First-principles data

[TASK] orthorhombic Mg3AsN in Pnma: calculated energy difference ΔE_g between the smallest direct and fundamental band gaps in TASK = 0.00 eV